According to r2SCAN+U, LiPdCrO4 in Imma has an average chromium spin moment with its induced spin polarisation included of 3 μ_B.
At the r2SCAN meta-GGA level, BaRhPtIn$_2$ in P4/nmm, #129 shows a cell volume per atom of 24 Å³ per atom.